CuAl2O4 spinel by PBEsol → cell volume (Z = 8) 528.3 Å³
NaLuTe2 (R-3m) by HSE06 → volume of the conventional unit cell (hexagonal axes) 369.8 Å³, number of atoms in the cell 12
Ta6Mo5Co (Immm) by MACE-MPA-0 (machine-learned potential) → unit cell volume 396.0 Å³, number of formula units Z 2, volume per atom 16.50 Å³
α-PbO2-type SnO2 (Pbcn) by r2SCAN+D3(BJ)-ATM → conventional cell volume 141.6 Å³, number of atoms in the cell 12, volume per atom 11.80 Å³